Computed values

| crystal | space group | functional | result |
|---|---|---|---|
| orthorhombic Cu2ZnSiS2Te2 | Fmm2 | HSE06 | unit cell volume (32 atoms) 715.2 Å³; volume per atom 22.35 Å³ |
| rhombohedral ZnFeInO4 | R3m | r2SCAN+U | volume of the unit cell (hexagonal axes) 249.3 Å³; number of formula units Z 3; volume per atom 11.87 Å³ |
| cubic cesium tin bromide | - | r2SCAN+rVV10 | volume of the conventional unit cell 192.3 Å³; number of atoms in the cell 5; volume per atom 38.47 Å³ |
| tetragonal MgAu2Se4 | I4_1/a | HSE06 | unit cell volume (28 atoms) 622.0 Å³ |
| orthorhombic Ba2Au2Sn | Immm | r2SCAN | unit cell volume 305.1 Å³; number of atoms in the cell 10; volume per atom 30.51 Å³ |
| SiI3At | Pmn21 | rev-vdW-DF2 | cell volume (10 atoms) 430.9 Å³; volume per atom 43.09 Å³ |
| trigonal NiRh2Ge3 | P-3m1 | r2SCAN | unit cell volume 82.38 Å³; number of atoms in the cell 6 |
| BaIrPtS6 | P312 | PBEsol | volume of the unit cell 222.6 Å³; number of formula units Z 1; volume per atom 24.73 Å³ |
| cubic Ga4SbP3 | P-43m | GFN1-xTB (tight binding) | volume of the conventional unit cell 191.3 Å³; number of formula units Z 1; volume per atom 23.91 Å³ |
| zinc-blende manganese mononitride | - | HSE06 | unit-cell volume 75.15 Å³; number of formula units Z 4 |
| Mo2PtPd3 | Pmm2 | PBEsol | unit cell volume (Z = 1) 87.67 Å³ |
| hexagonal Hf6Sb2As | P-62m | r2SCAN | volume of the unit cell (9 atoms) 187.7 Å³ |
| trigonal AlBNP | P3m1 | PET-OMat-S+D3(BJ) (machine-learned potential) | unit cell volume (Z = 1) 45.40 Å³ |
| orthorhombic TiSnSe4 | Imma | PBEsol | unit cell volume 578.0 Å³; number of formula units Z 4 |
| monoclinic germanium carbide | Cm | WC | unit cell volume 197.7 Å³; number of formula units Z 8 |
| Ag2HgSnSSe3 | Cm | PET-OMAD-S (machine-learned potential) | unit-cell volume (Z = 2) 422.6 Å³ |
| cubic Fe4Co3Pd | Im-3m | EAM (force field) | volume of the unit cell (16 atoms) 189.2 Å³; volume per atom 11.82 Å³ |
| monoclinic Pt4CuGa | C2/m | SevenNet-0 (machine-learned potential) | conventional cell volume 178.1 Å³; number of formula units Z 2; volume per atom 14.84 Å³ |
| orthorhombic Ca6Ag5Si | Cmmm | r2SCAN | unit-cell volume (Z = 2) 590.6 Å³; volume per atom 24.61 Å³ |
| Tl3PBr6 | Fm-3m | LDA | volume of the conventional unit cell 1273 Å³; number of atoms in the cell 40 |
| α-cobalt pyrophosphate | P2_1/c | r2SCAN+U | unit cell volume (Z = 4) 487.1 Å³ |
| hexagonal Hf4GaSnC2 | P-6m2 | r2SCAN | volume of the unit cell (Z = 1) 134.0 Å³ |
| hexagonal lead diselenide | P6_3mc | optB86b-vdW | volume of the unit cell (Z = 2) 159.8 Å³ |
| V3Ag | Pm-3n | MACE-MPA-0 (machine-learned potential) | unit-cell volume (8 atoms) 116.6 Å³ |
| monoclinic Sc2Cu4Ni2Ge | C2/m | r2SCAN | unit-cell volume 250.2 Å³; number of atoms in the cell 18; volume per atom 13.90 Å³ |
| monoclinic Cs3KTc2O8 | C2/m | r2SCAN | unit-cell volume 602.3 Å³; number of formula units Z 2 |
| ZnCdHg4S2Se4 | Cm | N12 | cell volume V (Z = 2) 642.3 Å³; volume per atom 26.76 Å³ |
| monoclinic GaAl3O6 | Pm | PBEsol | unit cell volume 138.7 Å³; number of formula units Z 1 |
| orthorhombic CdZn2O3 | Imm2 | vdW-DF3-opt2 | unit cell volume (12 atoms) 160.0 Å³ |
| monoclinic Lu2Zr2O7 | C2/m | r2SCAN | conventional cell volume (22 atoms) 346.8 Å³; volume per atom 15.76 Å³ |
| Hf2NO | R-3m | PBE | cell volume V (hexagonal axes, Z = 3) 141.6 Å³ |
| tetragonal K5Se3 | I4/m | r2SCAN+rVV10 | unit cell volume 982.4 Å³; number of formula units Z 4; volume per atom 30.70 Å³ |